| Compound | Space group | Method | Result |
|---|---|---|---|
| MoSeTe | No. 62 | PET-OMat-S+D3(BJ) (machine-learned potential) | cell volume V (12 atoms) 268.2 Å³ |
| Nb2SrRbO6 | No. 123 | DFT (r2SCAN) | volume of the unit cell (10 atoms) 131.3 Å³ |
| AlScO3 perovskite | - | r2SCAN+rVV10 | cell volume (20 atoms) 184.4 Å³ |
| ordered ScTeI0.5Cl0.5 | No. 11 | r2SCAN+D4 | conventional cell volume (12 atoms) 385.4 Å³ |